compound; symmetry; functional; density of states within about 0.2 eV of the Fermi level [states/eV per atom]
La2PtPb3; Imm2; r2SCAN meta-GGA; 0.561